potassium hexafluorophosphate (KPF6) (R-3) | AFQMC on cohesion (against r²SCAN) | AFQMC correction to the cohesive energy: -0.04 eV/atom
delafossite AgInO2 (R-3m) | AFQMC on cohesion (against r²SCAN) | AFQMC correction to the cohesive energy: 0.02 eV/atom